Simulation summary

Formula, Symmetry, System, Theory, Remark, Result, experiment
AlGa3P2Sb2, R3m, uniaxially strained by +1.2% along [11-20], r2SCAN, -, energy relative to the unstrained structure 0.892 meV/atom; uniaxial normal stress (compression negative) 1.034 GPa, -
Pt8Ge2B, C2/m, -, r2SCAN, -, shortest Pt–B bond length 2.10 angstrom; shortest Pt–Ge bond length 2.43 angstrom, -
HfHo2S5, Pnma, at T = 600 K, r2SCAN, -, κ_L 1.6 W m-1 K-1; isotopically pure lattice thermal conductivity 1.7 W m-1 K-1; lattice contribution to the thermal conductivity with 100 nm grains 1.3 W m-1 K-1; lattice thermal diffusivity 0.81 mm²/s; volumetric heat capacity at constant volume 2.03 MJ/(m³ K); heat-capacity-weighted anharmonic phonon linewidth as a percentage of frequency 4.2, -
V2TaO6, Amm2, -, r²SCAN+U, -, net magnetization 0.33 μB/atom, -
In5Pd2Ca, Immm, -, r2SCAN, -, interband imaginary permittivity ε″ at 3 eV 10; interband imaginary permittivity ε″ at 5 eV 4.6, -
NbCr3C4, Pm-3m, -, PBEsol, doubtful: the cell and its end members may not have kept one structure, "energy of mixing ΔE_mix (reference states: NbC and CrC, both in space group Fm-3m) 125.6 meV/atom", -
AlScBaO4, Imma, -, PBEsol, -, heat of formation -3.01 eV/atom, -
Au5SbS4, P-1, -, r²SCAN+rVV10, -, calculated E_g^dir 0.53 eV, -
RbKAu4As2, I-4, -, r²SCAN+rVV10, -, mean atoms-in-molecules (AIM) charge on Rb 0.82 e; mean atoms-in-molecules (AIM) charge on K 0.85 e; mean atoms-in-molecules (AIM) charge on Au -0.36 e; mean atoms-in-molecules (AIM) charge on As -0.12 e, -
Pt4Ce3, R-3, -, r2SCAN, -, mean atoms-in-molecules (AIM) charge on Ce 1.57 e; mean atoms-in-molecules (AIM) charge on Pt -1.18 e, -
Hf3Si2(110) deposited on ZnWO4(110), -, -, r²SCAN+rVV10, -, shortest nearest-neighbour distance across the interface 2.04 angstrom; interface dipole (ID) -1.55 eV, -
4H-SiC, P63mc, Al on Si's site next to a vacancy of Si, HSE06, Al_Si–v_Si(-1) can rearrange into a lower defect; Al_Si–v_Si can rearrange into a lower defect; v_Si can rearrange into a lower defect, binding energy E_b (positive means attraction) for Al(Si)′ + V(Si)^{×} -> (Al(Si)-V(Si))′ -0.14 eV, -
W3Cr, Fm-3m, -, r2SCAN, -, W-5d N(E_F) per eV per W atom 0.22; Cr-3d N(E_F) per eV per Cr atom 0.48, -
Ag3Ca6N, P21/c, -, r2SCAN, -, cell volume per atom 26.9 Å³/atom, -
TeO3, Pnna, -, r2SCAN, -, E_hull 42 meV/atom; cohesive energy (E_coh) 3.59 eV/atom; theoretical density 5.63 g cm⁻³; E_form (SOC) -0.872 eV/atom, TeO3 (R-3c): formation enthalpy = -83.6 kcal/mol; TeO3 (α): density = 5.07 g/cm³
ZrGeSi, C2/c, -, r2SCAN, -, net magnetization 0.00 μB/atom, -
Sr2CN2Cl2, C2/m, "Cl interstitial, in the growth limit that most favours this defect", r²SCAN with HSE06 band edges, further charges may be stable, formation energy ΔE_f with the Fermi level at the center of the bandgap 1.88 eV, -
Mg2Ag2Sr3P4, P-3m1, -, PET-OMat-S (machine-learned potential), -, bulk modulus 55 GPa, -
Mo4Y3LaO14, P-1, -, r²SCAN+U, -, Curie temperature 128 K; T_ord (mean field) 199 K; Weiss temperature 196 K; magnon energy bandwidth 85 meV; spin wave stiffness D 112 meV Å²; exchange stiffness A 1.3 pJ/m, -
Ba2HFCl2, P-4m2, -, optB88-vdW, -, lowest Γ-point phonon frequency excluding acoustic modes (imaginary reported as negative) 80.77 1/cm, -
Sr4HgSn2, R-3m, -, r2SCAN, -, "ab-plane hole mass 0.50 m_0; c-axis hole mass m_h,c 0.16 m_0", -
MgSbTe2Br, C2/m, -, PET-OMat-S (machine-learned potential), -, heat of formation -0.66 eV/atom, -
Ba2InUS6, P21/c, -, r2SCAN, -, bulk modulus 65 GPa, -
Sr2BaS3, P-3m1, electrons, r²SCAN + spin-orbit coupling, -, thermoelectric power (TEP) at 300 K with doping of 1e+18 per cubic centimetre -502 μV K⁻¹; thermoelectric power (TEP) at 300 K with doping of 1e+19 per cubic centimetre -306 μV K⁻¹; thermoelectric power (TEP) at 300 K with doping of 1e+20 per cubic centimetre -130 μV K⁻¹; thermoelectric power (TEP) at 300 K with doping of 1e+21 per cubic centimetre -32 μV K⁻¹, -
Ru2CuAl3, P4/mmm, "(110) surface, 8.6 Å film", PBEsol, -, WF 4.81 eV, -
Cd2BaCs2S4, C2/m, -, r²SCAN+rVV10, -, 3p orbital population per S atom (occupied states) 5.3; DOS-weighted average of E − E_VBM over occupied S 3p states -1.35 eV, -
C10H6CuN4NiS4, P42/mmc, -, r²SCAN+U+rVV10 and HSE06, -, maximum polar-mode LO frequency ω_LO 3382 1/cm, -
Ga3MgSr, I-4m2, in the SrMgAl3 lattice, SevenNet-0 (machine-learned potential), without LO-TO splitting, top zone-centre optical mode 175 1/cm, -
TaRhSr4O8, Cmmm, "H interstitial, in the growth limit that most favours this defect", r²SCAN with HSE06 band edges, further charges may be stable, formation energy ΔE_f with the Fermi level at the center of the bandgap 1.32 eV, -
PtHf, Pnma, -, r2SCAN, -, "CIELAB lightness 75; CIELAB a* (+ red, − green) -3; CIELAB yellow-blue coordinate b* 4; C* 5", -
Zn3SeS2, Cc, at T = 300 K, r2SCAN, -, a-axis lattice thermal conductivity of a single 100 nm grain 6.6 W m-1 K-1; intragranular κ_lat along the b axis (grain size 100 nm) 5.8 W m-1 K-1; lattice thermal conductivity κ_L of an individual 100 nm crystallite along the c axis 6.6 W m-1 K-1, -
weberite-type NbGd3O7, Cmcm, -, r²SCAN shifted to the HSE06 gap, -, RI at 589 nm (along a) 2.18; refractive index for 589 nm light polarised parallel to the b-axis 2.16; n_c(589 nm) 2.10, -